First-principles data

With DFT-r2SCAN, we obtain for Ba3PI3 [Pm-3m] an electronic permittivity by r2SCAN of 5.10.
With DFT-r2SCAN, we obtain for cubic strontium hafnium oxide [No. 221] an electronic permittivity by r2SCAN of 4.07.
Calculations on silver sulfoiodide (Ag<sub>3</sub>SI) [No. 146] with DFT-r2SCAN yield an electronic permittivity by r2SCAN of 7.56.
Calculations on KBiF4 [I41/amd, No. 141] with DFT-r2SCAN yield an electronic permittivity by r2SCAN of 2.67.
With DFT-r2SCAN, we obtain for ZnInPS [Pmn21] an electronic permittivity by r2SCAN of 7.38.
With DFT-r2SCAN, we obtain for aluminium nitride (AlN) [No. 194] an electronic permittivity by r2SCAN of 4.85. As measured, AlN (P63mc) has an electronic permittivity of 4.6.
Calculations on K2PtP2 [Cmcm] with DFT-r2SCAN yield an electronic permittivity by r2SCAN of 8.24.
Calculations on α-V2O5 [Pmmn] with DFT-r2SCAN yield an electronic permittivity by r2SCAN of 5.26. In the lab, it shows an electronic permittivity of 4.
Calculations on PdMgF<sub>6</sub> [No. 148] with DFT-r2SCAN yield an electronic permittivity by r2SCAN of 2.80.
With DFT-r2SCAN, we obtain for NaNO3 [C2/c] an electronic permittivity by r2SCAN of 2.13.
With DFT-r2SCAN, we obtain for Rh2O3 [R-3m] an electronic permittivity by r2SCAN of 14.73.
With DFT-r2SCAN, we obtain for potassium tetrafluoroargentate (KAgF<sub>4</sub>) [No. 140] an electronic permittivity by r2SCAN of 2.38.
With DFT-r2SCAN, we obtain for antimony sesquioxide (Sb<sub>2</sub>O<sub>3</sub>) [No. 56] an electronic permittivity by r2SCAN of 4.78.
Calculations on LiSb<sub>3</sub>O<sub>8</sub> [No. 14] with DFT-r2SCAN yield an electronic permittivity by r2SCAN of 3.97.
Calculations on NbTiLaO<sub>6</sub> [No. 9] with DFT-r2SCAN yield an electronic permittivity by r2SCAN of 4.71.
Calculations on Ga<sub>3</sub>PSe<sub>3</sub> [No. 7] with DFT-r2SCAN yield an electronic permittivity by r2SCAN of 7.65.
Calculations on strontium oxide chloride (Sr<sub>4</sub>OCl<sub>6</sub>) [No. 186] with DFT-r2SCAN yield an electronic permittivity by r2SCAN of 2.95.
With DFT-r2SCAN, we obtain for KCuS [Pnma] an electronic permittivity by r2SCAN of 3.37.
Calculations on K<sub>2</sub>SiAs<sub>2</sub> [No. 72] with DFT-r2SCAN yield an electronic permittivity by r2SCAN of 5.63.
Calculations on NbBaKO<sub>4</sub> [No. 33] with DFT-r2SCAN yield an electronic permittivity by r2SCAN of 3.08.
With DFT-r2SCAN, we obtain for CuBiSCl<sub>2</sub> [No. 63] an electronic permittivity by r2SCAN of 7.73.
Calculations on TaFr<sub>2</sub>OF<sub>5</sub> [No. 8] with DFT-r2SCAN yield an electronic permittivity by r2SCAN of 2.51.
With DFT-r2SCAN, we obtain for Mg<sub>2</sub>Ag<sub>2</sub>TeO<sub>6</sub> [No. 12] an electronic permittivity by r2SCAN of 3.65.
With DFT-r2SCAN, we obtain for HfNI [Pmmn] an electronic permittivity by r2SCAN of 5.56.